Simulation summary

| Formula | Symmetry | Functional | Remark | Result |
|---|---|---|---|---|
| indium aluminum arsenide InAl5As6 | P31m, No. 157 | MACE-MPA-0+D3(BJ) (machine-learned potential) | - | unit cell volume 284.0 Å³; number of formula units Z 1 |
| Mg7S2Te5 | R3m, No. 160 | PBEsol | - | unit cell volume (hexagonal axes) 1260 Å³; number of formula units Z 3 |
| TeO3 | Pnna, No. 52 | r²SCAN | - | unit cell volume 207.2 Å³; number of formula units Z 4 |
| Sr3Ca3Co2CuAl3 | Cm | r²SCAN | - | conventional cell volume (24 atoms) 727.0 Å³ |
| CaTa2N4 | R-3m | rev-vdW-DF2 | - | cell volume (hexagonal axes, Z = 3) 295.5 Å³ |
| nickel tantalum oxide Ni3Ta7O20 | Cmm2, No. 35 | r²SCAN | - | conventional cell volume (60 atoms) 684.0 Å³ |
| Ga3AlAs4 | I-42m | PBEsol | - | unit cell volume 364.4 Å³; number of formula units Z 2; volume per atom 22.77 Å³ |
| Ca3Pt2Sn3 | P-62m | r²SCAN | - | volume of the unit cell (8 atoms) 195.4 Å³ |
| HfZr2AuN | P4/mmm | HSE06 | - | volume of the unit cell 86.29 Å³; number of formula units Z 1 |
| intermetallic CoIn2 | Fddd, No. 70 | r²SCAN | - | volume of the conventional unit cell 865.5 Å³; number of atoms in the cell 48 |
| C16H17NO3 | P-1, No. 2 | r2SCAN+rVV10 | - | conventional cell volume (74 atoms) 637.9 Å³; volume per atom 8.620 Å³ |
| Ga7N6Sb | R3m, No. 160 | PET-OMat-S (machine-learned potential) | - | cell volume (hexagonal axes) 617.0 Å³; number of formula units Z 3; volume per atom 14.69 Å³ |
| CaO | P63/mmc | r²SCAN | - | volume of the unit cell (4 atoms) 65.47 Å³ |
| Pt3Ti3Ge2C | I-4m2, No. 119 | mBEEF | - | cell volume V (18 atoms) 290.9 Å³; volume per atom 16.16 Å³ |
| Ag2NaPS4 | I-42m, No. 121 | SevenNet-l3i5 (machine-learned potential) | - | volume of the unit cell (16 atoms) 367.7 Å³ |
| Ti3B2O | C2/c, No. 15 | PBEsol | - | conventional cell volume 251.9 Å³; number of atoms in the cell 24 |
| TiGe3O6 | P4/mmm, No. 123 | SevenNet-l3i5 (machine-learned potential) | - | conventional cell volume (10 atoms) 113.1 Å³ |
| magnesium zinc sulfide Mg3ZnS4 | Pmn21, No. 31 | r²SCAN | - | unit cell volume 350.6 Å³; number of formula units Z 2 |
| Zr2Hf2S5Se3 | Pm, No. 6 | rev-vdW-DF2 | - | unit cell volume (12 atoms) 279.6 Å³; volume per atom 23.30 Å³ |
| CaMg(CO3)2 | R32 | r²SCAN | - | volume of the unit cell (hexagonal axes, Z = 3) 326.7 Å³ |
| intermetallic BaPt5 | P6/mmm, No. 191 | PBE | - | volume of the conventional unit cell 118.4 Å³; number of formula units Z 1 |
| SiC | P42/mnm, No. 136 | HSE06 | - | unit cell volume (8 atoms) 85.76 Å³ |
| intermetallic Ca2Au3Ga6 | P-62m, No. 189 | r²SCAN | - | volume of the unit cell 221.1 Å³; number of atoms in the cell 11; volume per atom 20.10 Å³ |
| Ir2EuGeSi | I4mm, No. 107 | r²SCAN | - | unit-cell volume 176.9 Å³; number of atoms in the cell 10; volume per atom 17.69 Å³ |
| titanium gold silicide Ti4AuSi4 | C2/m, No. 12 | r²SCAN | - | unit-cell volume 274.0 Å³; number of formula units Z 2 |
| calcium zinc phosphide CaZn2P2 | P-3m1, No. 164 | PBE | - | cell volume V (Z = 1) 96.75 Å³; volume per atom 19.35 Å³ |
| BeSO4 | I-4 | AM05 | - | unit cell volume 147.1 Å³; number of formula units Z 2; volume per atom 12.26 Å³ |
| Sb2O3 | P-3m1 | PBE+D3(BJ)-ATM | - | volume of the conventional unit cell 71.06 Å³; number of formula units Z 1 |
| silver copper cadmium chloride Ag2CuCdCl6 | P1, No. 1 | r²SCAN | - | volume of the conventional unit cell (10 atoms) 226.6 Å³ |
| CuCoAl | Pmmm | PBE | - | unit cell volume 42.97 Å³; number of atoms in the cell 3 |
| magnesiochromite (Cr2MgO4) | - | PBE | not the ground state | conventional cell volume (56 atoms) 597.6 Å³ |
| cesium rubidium silver fluoride CsRb2AgF4 | Imm2, No. 44 | PBEsol | - | unit-cell volume (16 atoms) 344.4 Å³ |